First-principles data

A Li_Zn center in rhombohedral As4 Ga4 S1 Zn1 (R3m) (Δμ at the growth limit of lowest defect ΔHf) was studied in r2SCAN with HSE06 band edges, where its energy of defect formation with the Fermi level at the gap centre equals -0.23 eV.

tetragonal Ba1 Co1 Si1 (P4/nmm) was studied in r2SCAN+rVV10, where its saturation magnetisation μ_0M_s equals 0.054 T and its electron spin polarisation at εF equals -44 %.

Within PBEsol, triclinic Br1 Ca2 Cl5 Li2 (P1) (remark: without LO-TO splitting) is found to have a top zone-centre optical mode of 290 cm^-1.

Within r2SCAN+rVV10 with HSE06 band edges, a F_O center in anti-CdCl2-type caesium oxide (R-3m) (Δμ at the growth limit of lowest defect ΔHf) is found to have an E_form at the VBM (q = +1) of -1.68 eV and an E_form at the VBM (q = 0) of 0.53 eV.

Within r2SCAN, monoclinic La1 Mg1 Ru1 (C2/m) is found to have a real part ε1 of the complex permittivity for 633 nm light of -3.1 and an absorptive part ε2 of the complex permittivity for 633 nm light of 23.

An In_Cu center in stannite CZTSe (1 out of 10) was studied in r2SCAN (remark: doubtful), where its substitutional energy equals 0.50 eV.

a tetragonal Fe7 Si1(001) slab (I4/mmm) (terminated by 2 Fe, with 2 Fe and 2 Fe beneath) was studied in r2SCAN, where its WF equals 3.73 eV.

Within r2SCAN, the 121Sb Mössbauer parameters of orthorhombic Pt5 Sb2 Sr1 (Immm) is found to have a Sb isomer shift relative to InSb of 2.13 mm/s, a nuclear quadrupole coupling constant of antimony of -7.35 mm/s, an antimony electric field gradient (Vzz) of 16.8 ×10²¹ V/m² and an asymmetry parameter η of the Sb EFG tensor of 0.12.

V16N17 (P-6m2) was studied in r2SCAN, where its energy above the lowest-energy combination of other phases equals 60 meV/atom and its DOS at the Fermi level equals 0.24 per eV per atom.

monoclinic Os1 Re1 Ru1 (P2_1/m) was studied in r2SCAN, where its formation energy equals -0.09 eV atom⁻¹.

Within r2SCAN, rhombohedral Ni1 Pd1 Sr1 Zn1 (R3m) is found to have an absorption cross section per unit volume of a small sphere in water from 400 to 700 nm of 22 μm²/μm³ and an absorption cross section per unit volume of a small sphere in water from 700 to 1350 nm of 7.9 μm²/μm³.

A Co_Mg center in rhombohedral magnesium cyanamide (R-3m) (1 out of 16) was studied in PBEsol (remark: doubtful), where its computed largest spacing between adjacent energy levels near the Fermi level equals 1.272 eV.